First-principles data

[r2SCAN] CsSi27Sb3 (space group Pmma, no. 51): volume of the conventional unit cell = 1433 Å³, number of atoms in the cell = 62